Calculated properties

With r2SCAN+U, we obtain for monoclinic Co2 Cu3 O6 Rh1 in C2/m a crystallographic density Dx of 6.71 g/cc and a formation energy ΔEcp relative to the most competing phases of 11 meV/atom.

Calculations on LuFeAl2 in Cmcm with PBEsol yield a crystallographic density Dx of 7.12 g/cc, a formation energy ΔEcp relative to the most competing phases of 65 meV/atom and a DOS(EF) of 0.86 per eV per atom.